First-principles data

r2SCAN meta-GGA predicts that Zr8N9 in Cmcm has a total magnetic moment of 0.00 μB per formula unit.